{"compound": "Au₂In₄Sr₃", "space_group": "C2/m, #12", "method": "r²SCAN", "interband part of Im ε(ω) at a photon energy of 3 eV": 8.7, "interband part of Im ε(ω) at a photon energy of 5 eV": 4.7}
{"compound": "CaO₆Sc₄", "space_group": "Cmcm, #63", "method": "r²SCAN", "interband part of Im ε(ω) at a photon energy of 3 eV": 0.46, "interband part of Im ε(ω) at a photon energy of 5 eV": 0.34}